Calculated properties

According to DFT-r2SCAN, Cs$_{4}$IrO$_{4}$ [C2/m] has an effective mass of electrons along the crystallographic b axis of 2.4 m0 and an electron effective mass along [001] of 5.9 m0.

According to DFT-r2SCAN, TlIr(PO$_{4}$)$_{2}$ [C2/m] has a conduction-band effective mass along a of 2.0 m0, an effective mass of electrons along the crystallographic b axis of 4.5 m0 and an effective mass of electrons along the ab-plane normal of 30 m0.